Computed values

[an optimally tuned hybrid (PBE-based)] cubic Hf3SiO8 (P-43m, No. 215): optimally tuned short-range exact-exchange fraction = 26.3 %, Wannier function spread (tuning orbital) = 1.18 Å²
[r²SCAN+rVV10] monoclinic Nd2Br5 (P21/m, No. 11) (remark: 4f levels left out): energy above the convex hull = 0.0 meV per atom, crystal density = 5.33 g cm⁻³, total mag. moment w/o 4f contribution = 0.00 μB per formula unit
[HSE06 + spin-orbit coupling] cubic cuprous hexafluoroantimonate (Fm-3m, No. 225): S (undoped, 300 K) = -413 uV/K, S (undoped, 600 K) = -223 uV/K, S (undoped, 900 K) = -170 uV/K
[r²SCAN + spin-orbit coupling] orthorhombic Ca4SbNSe (Cmcm, No. 63): SOC-corrected r2SCAN band gap = 1.04 eV
[r2SCAN meta-GGA] Ca2GaSbO6 (P21/c): Froehlich coupling parameter of the electron polaron = 1.86, electron polaron binding energy Ep = 132 meV, m*_pol (electron) = 0.66 m₀, Fröhlich electron-phonon coupling parameter for holes = 4.51, Eb (hole polaron) = 334 meV, m_pol (holes) = 8.7 m₀
[AMSET without the carriers' screening of phonons (r²SCAN's bands fitted to HSE06's, with spin-orbit coupling)] tetragonal ZnIn2SnP4 (I-42m, No. 121): p-type carrier mobility at 600 K computed with AMSET = 62 cm²/Vs, p-type PF_max (AMSET, 600 K) = 44.2 μW/(cm K²), AMSET-predicted Seebeck coefficient α at nh = 10¹⁹ cm⁻³ and T = 600 K = 421 uV/K, maximum p-type thermoelectric figure of merit at 600 K (assumed κL) = 1.12, hole drift mobility along the second-best axis at T = 600 K from AMSET = 62 cm²/Vs, hole POP scattering rate at 600 K (undoped crystal) = 49.5 per ps
[r2SCAN meta-GGA] orthorhombic LaYSc2 (Amm2, No. 38): plasma energy ħω_p = 1.83 eV, root mean square (RMS) electron velocity on the Fermi surface = 1.99 ×10⁵ m/s, resistivity–mean free path product (ρλ) = 32.5 ×10⁻¹⁶ Ω m², minimum plasma energy ħω_p = 1.46 eV, maximum Drude plasma frequency = 2.21 eV, ρλ product along the best axis = 23.2 ×10⁻¹⁶ Ω m²
[r2SCAN meta-GGA] tetragonal Rb4W4O13 (P4/mmm, No. 123): G = 58 GPa, Young's modulus = 152 GPa
[r²SCAN+U+rVV10 shifted to the HSE06 gap] triclinic CoOs2F12 (P-1, No. 2): long-wavelength index of refraction = 1.71, high-frequency relative permittivity = 2.92, 589 nm refractive index = 1.74, optical birefringence (λ → ∞) = 0.024, birefringence Δn at 589 nm = 0.027, Abbe number Vd = 29
[r²SCAN+U] triclinic UV3O10 (P-1, No. 2): energy separation to the next valence band of the same spin = 0.00 eV
[DFT (PBEsol)] rhombohedral BiAlO3 (R3c), +2% biaxial strain in the (10-10) plane: computed direct gap Eg,dir = 2.758 eV
[r²SCAN+rVV10] monoclinic Ba5Cd2Sb4O2 (C2/m, No. 12): per-atom electron population of the occupied Ba(5p) states = 5.9, VBM-referenced center of mass of the occupied Ba 5p partial DOS = -13.29 eV, per-atom electron population of the occupied Cd(4d) states = 10, VBM-referenced center of mass of the occupied Cd 4d partial DOS = -9.25 eV, per-atom electron population of the occupied Sb(5s) states = 1.8, VBM-referenced center of mass of the occupied Sb 5s partial DOS = -8.99 eV